Calculated properties

Bi$_2$S$_6$O$_{21}$ [P-1, triclinic], Cu$_{i}$ center by r2SCAN+rVV10 with HSE06 band edges (remark: further charges may be stable) → E$_{ZPL}$ (hole capture, initial charge -1) 3.03 eV, relaxation energy for hole capture in charge state -1 1.23 eV, mean energy of the phonons coupled to hole capture by a centre of charge -1 55 meV, classical hole capture barrier from the configuration coordinate diagram (initial charge -1) 0.66 eV, emission maximum assuming radiative hole capture by a center of charge -1 1.80 eV, PL FWHM (300 K, hole capture, initial charge -1) 0.69 eV
chalcopyrite CuGaS2 [I-42d], Ga on S's site by r2SCAN with HSE06 band edges → zero-phonon line for electron capture in charge state +1 1.16 eV, relaxation energy for electron capture in charge state +1 0.19 eV, average phonon energy for electron capture in charge state +1 26 meV, lower bound on the electron–phonon coupling strength (Huang–Rhys S) for electron capture at defect charge +1 7.6, classical CC-diagram barrier to nonradiative electron trapping by a defect of charge +1 1.21 eV, free-to-bound emission peak (radiative electron capture, initial q = +1) 0.97 eV
baddeleyite-type tantalum oxynitride, N$_{i}$ center by r2SCAN with HSE06 band edges (remark: further charges may be stable) → zero-phonon line for electron capture in charge state 0 1.77 eV, relaxation energy for electron capture in charge state 0 0.71 eV, average phonon energy for electron capture in charge state 0 80 meV, lower bound on the electron–phonon coupling strength (Huang–Rhys S) for electron capture at defect charge 0 8.9, classical CC-diagram barrier to nonradiative electron trapping by a defect of charge 0 0.39 eV, free-to-bound emission peak (radiative electron capture, initial q = 0) 1.06 eV
h-boron nitride [P6$_3$/mmc, hexagonal], N$_{i}$ center by DD-RSH-CAM → zero-phonon line for electron capture in charge state 0 3.75 eV, relaxation energy for electron capture in charge state 0 1.37 eV, free-to-bound emission peak (radiative electron capture, initial q = 0) 2.38 eV, FWHM at 300 K of the luminescence from electron capture by a centre of charge 0 0.84 eV
half-Heusler ScPtSb [F-43m], O on Sb's site by r2SCAN with HSE06 band edges → zero-phonon line for electron capture in charge state -1 0.53 eV, relaxation energy for electron capture in charge state -1 0.11 eV, average phonon energy for electron capture in charge state -1 35 meV, lower bound on the electron–phonon coupling strength (Huang–Rhys S) for electron capture at defect charge -1 3.1, classical CC-diagram barrier to nonradiative electron trapping by a defect of charge -1 0.40 eV, free-to-bound emission peak (radiative electron capture, initial q = -1) 0.42 eV
Dy2O3 [Ia-3], interstitial Zn by r2SCAN with HSE06 band edges → E$_{ZPL}$ (hole capture, initial charge 0) 3.90 eV, relaxation energy for hole capture in charge state 0 1.27 eV, emission maximum assuming radiative hole capture by a center of charge 0 2.63 eV, PL FWHM (300 K, hole capture, initial charge 0) 0.69 eV
4H-zinc sulphide, Zn$_{S}$ center, site 2a at 0 0 0.19 by hybrid DFT (HSE06) (remark: further charges may be stable) → E$_{ZPL}$ (hole capture, initial charge +1) 1.90 eV, relaxation energy for hole capture in charge state +1 0.66 eV, mean energy of the phonons coupled to hole capture by a centre of charge +1 22 meV, lower bound on the Huang–Rhys factor S for hole capture in charge state +1 30.1, classical hole capture barrier from the configuration coordinate diagram (initial charge +1) 0.57 eV, emission maximum assuming radiative hole capture by a center of charge +1 1.24 eV
AuAsO4 [C2/c], Ce on Au's site by r2SCAN with HSE06 band edges (remark: further charges may be stable) → E$_{ZPL}$ (hole capture, initial charge 0) 2.27 eV, relaxation energy for hole capture in charge state 0 0.40 eV, mean energy of the phonons coupled to hole capture by a centre of charge 0 78 meV, lower bound on the Huang–Rhys factor S for hole capture in charge state 0 5.1, classical hole capture barrier from the configuration coordinate diagram (initial charge 0) 2.21 eV, emission maximum assuming radiative hole capture by a center of charge 0 1.87 eV